DFT results

When Ca2Ga2O2Se3 [P-3m1] is calculated with r²SCAN+rVV10, the electron band mass is 0.20 m_e.

We ran the Bethe-Salpeter equation (on r²SCAN's bands) on the potassium magnesium hydride K2MgH4 [I4/mmm] and found that its Bethe-Salpeter binding energy Eb of the first singlet exciton is 0.852 eV, its energy of the first bright exciton relative to the lowest singlet exciton is 111 meV, its energy difference ΔE between the first non-dark singlet state and the lowest singlet state is 111 meV, its total oscillator strength f_tot of the first bright exciton is 5.77 per nm³, its polarization-maximized oscillator strength of the lowest bright excitonic transition is 17.3 per nm³ and its energy of the lowest singlet exciton relative to the lowest triplet is 376.7 meV.

When the aluminum chromium vanadium oxide AlCrVO7 [P21] is calculated with r2SCAN meta-GGA, the calculated energy gap is 2.22 eV.

When C3GeSi3Sn [Pm] ((010)-plane biaxial strain: -1.6%) is calculated with WC, the calculated energy gap is 0.00 eV.

We ran PBE+D3(BJ) on a nanosheet of zirconium molybdenum sulfide ZrMo2S6 [Cm] (layer count 2) and found that its cleavage energy Ecl is 0.56 J/m^2.

When SrLu4Rh5 [P4/mmm] is calculated with GGA-PBE, the formation energy per atom is -0.77 eV per atom.

When the holmium bismuth mercury oxide HoBiHg2O6 [R-3] is calculated with HSE06 hybrid DFT (remark: 4f levels left out), the calculated Eg (direct) is 1.88 eV.

We ran r²SCAN, for the best-conducting or the mean polarisation on BaCd3Ge2 [P6/mmm] and found that its energy of the lowest-lying plasmon mode for the most conducting or the mean polarization is 10.75 eV.

We ran GGA-PBE on lithium aluminum oxide [P41212] and found that its calculated energy gap is 4.63 eV.

We ran PET-OMat-S+D3(BJ) (machine-learned potential) on a nanosheet of Ga6S5Se [Cm] (1 layer thick) and found that its cleavage energy Ecl is 0.29 J/m^2.

When Lu2AgBiTe2 [P-3m1] is calculated with r2SCAN meta-GGA, the electronic part of the relative permittivity (εel) is 12.58.

When MoCu intermetallic [P4/mmm] (lattice parameters set to AuCu values) is calculated with GGA-PBEsol, the ρλ figure of merit for basal-plane transport is 6.110 10⁻¹⁶ Ω m² and the c-axis resistivity scaling figure of merit (ρ0λ) is 12.39 10⁻¹⁶ Ω m².

We ran r²SCAN+U on the strontium manganese oxide SrMn4O5 [C2/c] and found that its net magnetic moment μ is 0.00 μB/atom.

We ran CHGNet 0.3.0+D3(BJ) (machine-learned potential) on a sheet of 1T-SnSe2 [P-3m1] (2 layers) and found that its cleavage energy Ecl is 0.40 J/m^2.

We ran GGA-PBE on PtIn3 intermetallic [P42/mnm] and found that its formation energy per atom is -0.21 eV per atom.

When the magnesium zinc silicide MgZnSi [F-43m] is calculated with r2SCAN meta-GGA, the r2SCAN square-wire resistivity ρ (w = 8 nm, T = 300 K) is 162.9 uOhm cm.

We ran GFN1-xTB (tight binding) on 2H-Si0.5Ge0.5 ((0001) biaxial strain, ε∥ = +3.6%, ε⊥ = 0) and found that its strain energy Es is 30.12 meV per atom and its half-trace of the in-plane stress tensor (compression negative) is 5.124 GPa.

When Li2FeO3 [Cc] is calculated with r²SCAN+U, the density is 3.75 g/cm³.

We ran r2SCAN meta-GGA on Ba2CaGa2Al2 intermetallic [Immm] and found that its density is 3.83 g/cm³, its energy above the lowest-energy combination of other phases is 65 meV per atom, its cohesive energy per atom is 3.09 eV per atom and its density of states at the Fermi energy is 0.70 per eV per atom.

We ran GGA-PBEsol on Ca2ZnN2 [I4/mmm] and found that its hole effective mass (harmonic mean over directions) is 0.766 m_e, its VRH shear modulus G is 48.14 GPa, its E_Hill is 122.2 GPa, its elastic stiffness c11 is 161.2 GPa and its elastic stiffness c12 is 35.73 GPa.

When the thallium copper zirconium telluride TlCuZrTe3 [P21/m] is calculated with HSE06 hybrid DFT, the calculated energy gap is 0.65 eV.

When nickel dioxide [R-3m] is calculated with r²SCAN+rVV10, the E_exf is 22.3 meV/Å².

We ran r²SCAN+rVV10 on Cu2MnGa intermetallic [P4/nmm] and found that its density is 8.14 g/cm³, its energy above the lowest-energy combination of other phases is 50 meV per atom, its cohesive energy per atom is 3.81 eV per atom and its density of states at the Fermi energy is 0.37 per eV per atom.

When the lithium iron tungsten oxide Li4Fe3WO8 [C2] is calculated with r²SCAN+U, the net magnetic moment μ is 0.00 μB/atom.